{"formula": "amorphous HfAl2O5", "case": "Ge on Al's site, mean over sites", "xc": "HSE06", "remark": "this method failed its lab check; a learned potential made the glass", "transition level above valence band (+1/0) [eV]": 4.17, "transition level below conduction band (+1/0) [eV]": 1.56, "transition level above valence band (0/-1) [eV]": 3.21, "transition level below conduction band (0/-1) [eV]": 2.53, "transition level above valence band (+1/-1) [eV]": 3.69, "transition level below conduction band (+1/-1) [eV]": 2.04}
{"formula": "Mg2GeO4", "sg": "Imma", "case": "O vacancy, site 8i at 0.22 0.25 0.0", "xc": "DD-RSH-CAM", "transition level above valence band (-1/-2) [eV]": 6.84, "transition level below conduction band (-1/-2) [eV]": 0.07}
{"formula": "Ba2Ge", "sg": "Pnma, No. 62", "case": "Y atom occupying a Ba lattice site, site 4c at 0.15 0.25 0.58", "xc": "r²SCAN with HSE06 band edges", "remark": "further charges may be stable", "transition level above valence band (+1/0) [eV]": 0.31, "transition level below conduction band (+1/0) [eV]": 0.00}
{"formula": "4H-SiC", "sg": "P63mc", "case": "K on Si's site, site 2a at 0 0 0", "xc": "HSE06", "transition level above valence band (-2/-3) [eV]": 2.45, "transition level below conduction band (-2/-3) [eV]": 0.69}
{"formula": "HgCd2Se3", "sg": "Cc, No. 9", "case": "missing Se atom, site 4a at 0.37 0.42 0.12", "xc": "DD-RSH-CAM", "remark": "further charges may be stable", "transition level above valence band (+2/0) [eV]": 1.15, "transition level below conduction band (+2/0) [eV]": 0.13}
{"formula": "BaTeS3", "sg": "Pnma", "case": "interstitial S", "xc": "r²SCAN+rVV10 with HSE06 band edges", "remark": "further charges may be stable", "transition level above valence band (+2/0) [eV]": 0.67, "transition level below conduction band (+2/0) [eV]": 2.01, "transition level above valence band (0/-1) [eV]": 2.00, "transition level below conduction band (0/-1) [eV]": 0.68, "transition level above valence band (-1/-2) [eV]": 2.07, "transition level below conduction band (-1/-2) [eV]": 0.61}
{"formula": "Nd(SO4)(OH)", "sg": "P2_1/c, No. 14", "case": "Cl atom occupying an O lattice site, site 4e at 0.24 0.59 0.04", "xc": "DD-RSH-CAM", "remark": "further charges may be stable; 4f levels left out", "transition level above valence band (+1/-1) [eV]": 6.02, "transition level below conduction band (+1/-1) [eV]": 3.59}
{"formula": "K2MgH4", "sg": "I4/mmm, No. 139", "case": "missing H atom, site 4e at 0 0 0.15", "xc": "r²SCAN with HSE06 band edges", "transition level above valence band (+1/0) [eV]": 2.70, "transition level below conduction band (+1/0) [eV]": 1.82, "transition level above valence band (0/-1) [eV]": 4.16, "transition level below conduction band (0/-1) [eV]": 0.35}